First-principles data

formula, symmetry, functional, result
Gd4Pt15Pd, P4/mmm, PBE+U, volume of the conventional unit cell (20 atoms) 348.4 Å³; volume per atom 17.42 Å³
BeZnSeTe, P3m1, DFT (PBEsol), volume of the conventional unit cell 88.56 Å³; number of atoms in the cell 4